Calculated properties

We ran r2SCAN meta-GGA on Ca6SeTeS4 (C2, No. 5) and found that its volume of the unit cell (24 atoms) is 605.8 Å³.

When skutterudite iridium triantimonide is calculated with revPBE+D3, the volume of the unit cell (32 atoms) is 790.1 Å³.

We ran PET-OMat-S (machine-learned potential) on HfWSi (P3m1, No. 156) and found that its volume of the unit cell (Z = 1) is 53.94 Å³.

When Ti3Cr2Mn7 (P-3m1) is calculated with DFT (PBE), the volume of the unit cell (12 atoms) is 151.6 Å³.

We ran DFT (PBEsol) on Ti2TaAl5 (Pmmm) and found that its volume of the unit cell (Z = 1) is 125.9 Å³ and its volume per atom is 15.74 Å³.

When InGaN2 (I-42d, No. 122) is calculated with revTPSS, the volume of the unit cell is 216.4 Å³ and the number of formula units Z is 4.

We ran DFT-LDA on CaRu2GeAs (I4mm, No. 107) and found that its volume of the unit cell (10 atoms) is 173.3 Å³.

When AuAg (Pmmn) is calculated with DFT (PBEsol), the volume of the unit cell (4 atoms) is 67.19 Å³ and the volume per atom is 16.80 Å³.

We ran vdW-DF3-opt2 on BiSbTe2Cl2 (Pm, No. 6) and found that its volume of the unit cell (Z = 1) is 190.2 Å³ and its volume per atom is 31.70 Å³.

When MnP-type PdSi (Pnma) is calculated with PET-OMat-S (machine-learned potential), the volume of the unit cell is 120.4 Å³ and the number of atoms in the cell is 8.

We ran PBE+D3(BJ) on Bi2Te3 (dibismuth tritelluride) (R-3m, No. 166) and found that its volume of the unit cell (hexagonal axes) is 501.4 Å³ and its number of atoms in the cell is 15.

When WZnAl2 (I4/mmm) is calculated with r2SCAN meta-GGA, the volume of the unit cell is 116.7 Å³ and the number of atoms in the cell is 8.